First-principles data

We ran r2SCAN with spin-orbit coupling on Hg$_{2}$PoTe in Pbam, orthorhombic and found that its inversion energy by r2SCAN (negative if inverted) is 0.20 eV.